Simulation summary

Compound  Space group  Method  Remark  Result  measured
YSbO$_{4}$  C2/c, No. 15  DFT (r2SCAN)  -  high-frequency dielectric constant ε$_{∞}$ 4.04; lattice contribution to the static dielectric constant 9.50; refractive index (RI) 2.01; birefringence Δn 0.091; sub-bandgap reflectance 0.113; electronic polarizability 8.95 Å³ per formula unit  -
CrScSr$_{3}$O$_{6}$  R$\bar{3}$c, No. 167  r2SCAN+U and HSE06  -  high-frequency dielectric constant ε$_{∞}$ 3.84; lattice contribution to the static dielectric constant 9.35; refractive index (RI) 1.96; birefringence Δn 0.134; sub-bandgap reflectance 0.105; electronic polarizability 17.2 Å³ per formula unit  -
ZrMo$_{2}$O$_{8}$ (zirconium molybdate)  P$\bar{3}$m1, No. 164  hybrid DFT (HSE06)  -  high-frequency dielectric constant ε$_{∞}$ 3.66; refractive index (RI) 1.91; birefringence Δn 0.138; sub-bandgap reflectance 0.098; electronic polarizability 18.8 Å³ per formula unit  -
Zn$_{4}$P$_{6}$ON$_{12}$  I$\bar{4}$3m, No. 217  DFT (r2SCAN)  -  high-frequency dielectric constant ε$_{∞}$ 4.15; lattice contribution to the static dielectric constant 4.43; refractive index (RI) 2.04; birefringence Δn 0.000; sub-bandgap reflectance 0.116; electronic polarizability 31.6 Å³ per formula unit  -
Sr2MnTeO6  I4/m  r2SCAN+U and HSE06  has imaginary modes  high-frequency dielectric constant ε$_{∞}$ 3.84; refractive index (RI) 1.96; birefringence Δn 0.035; sub-bandgap reflectance 0.105; electronic polarizability 15.1 Å³ per formula unit; wavenumber of the highest-lying longitudinal polar phonon 722 1/cm  -
Mg$_{3}$Ba$_{2}$F$_{10}$  C2/m, No. 12  hybrid DFT (HSE06)  -  high-frequency dielectric constant ε$_{∞}$ 2.18; refractive index (RI) 1.48; birefringence Δn 0.011; sub-bandgap reflectance 0.037; electronic polarizability 13.4 Å³ per formula unit  -
Pr$_{2}$O$_{2}$Se (praseodymium oxyselenide)  P$\bar{3}$m1, No. 164  hybrid DFT (HSE06)  -  high-frequency dielectric constant ε$_{∞}$ 4.97; refractive index (RI) 2.23; birefringence Δn 0.012; sub-bandgap reflectance 0.145; electronic polarizability 13.7 Å³ per formula unit  -
CrNa$_{2}$Cl$_{4}$  P2$_{1}$/c, No. 14  hybrid DFT (HSE06)  -  high-frequency dielectric constant ε$_{∞}$ 2.76; refractive index (RI) 1.66; birefringence Δn 0.053; sub-bandgap reflectance 0.062; electronic polarizability 13.9 Å³ per formula unit  -
Cs$_{3}$AsO$_{4}$ (cesium arsenate)  Pnma, No. 62  DFT (r2SCAN)  -  high-frequency dielectric constant ε$_{∞}$ 2.76; lattice contribution to the static dielectric constant 5.60; refractive index (RI) 1.66; birefringence Δn 0.004; sub-bandgap reflectance 0.062; electronic polarizability 16.6 Å³ per formula unit  -
Sc2S3  C2/m  hybrid DFT (HSE06)  -  high-frequency dielectric constant ε$_{∞}$ 6.43; refractive index (RI) 2.54; birefringence Δn 0.093; sub-bandgap reflectance 0.189; electronic polarizability 16.4 Å³ per formula unit  -
Mn$_{3}$Zn$_{2}$O$_{8}$  P6$_{3}$mc, No. 186  r2SCAN+U and HSE06  -  high-frequency dielectric constant ε$_{∞}$ 5.74; lattice contribution to the static dielectric constant 8.06; refractive index (RI) 2.40; birefringence Δn 0.503; sub-bandgap reflectance 0.169; electronic polarizability 19.4 Å³ per formula unit  -
In$_{2}$Zn$_{5}$Ba$_{3}$O$_{11}$  F$\bar{4}$3m, No. 216  hybrid DFT (HSE06)  -  high-frequency dielectric constant ε$_{∞}$ 3.87; refractive index (RI) 1.97; birefringence Δn 0.000; sub-bandgap reflectance 0.106; electronic polarizability 34.8 Å³ per formula unit  -
AgYOTe  P4/nmm, No. 129  hybrid DFT (HSE06)  -  high-frequency dielectric constant ε$_{∞}$ 7.33; refractive index (RI) 2.71; birefringence Δn 0.072; sub-bandgap reflectance 0.212; electronic polarizability 13.2 Å³ per formula unit  -
MoCl$_{3}$ (molybdenum trichloride)  P$\bar{3}$1c, No. 163  r2SCAN+U+rVV10 and HSE06  -  high-frequency dielectric constant ε$_{∞}$ 3.75; lattice contribution to the static dielectric constant 1.11; refractive index (RI) 1.94; birefringence Δn 0.244; sub-bandgap reflectance 0.102; electronic polarizability 11.1 Å³ per formula unit  -
CaGa2O4  Pna21  hybrid DFT (HSE06)  -  high-frequency dielectric constant ε$_{∞}$ 3.13; refractive index (RI) 1.77; birefringence Δn 0.042; sub-bandgap reflectance 0.077; electronic polarizability 9.04 Å³ per formula unit  CaGa2O4 (phase not stated): refractive index 1.778 (at 589 nm, greatest principal value)
SrBa$_{3}$Sb$_{2}$O$_{9}$  P$\bar{1}$, No. 2  DFT (r2SCAN)  -  high-frequency dielectric constant ε$_{∞}$ 3.55; lattice contribution to the static dielectric constant 16.9; refractive index (RI) 1.88; birefringence Δn 0.022; sub-bandgap reflectance 0.094; electronic polarizability 27.0 Å³ per formula unit  -